Computed values

Calculations on AgAu$_{2}$W (P4/mmm) with r2SCAN yield a calculated density of 16.97 g/cm3, an average nearest-neighbor distance ⟨d$_{NN}$⟩ of 2.835 angstrom, a unit cell dimension a of 2.835 angstrom, a cell length c of 8.350 angstrom and a ⟨d⟩ from the Au site to its 12 NNs of 2.875 angstrom.